Simulation summary

* AlNi2PtSc4 [R-3m, No. 166]: HSE12s volume of the conventional unit cell (hexagonal axes) 416.5 Å³, number of formula units Z 3